Computed values

YP5 (P21/m), +1.6% uniaxial strain along [010], other dimensions held / DFT (PBEsol) / theoretical Eg: 0.00 eV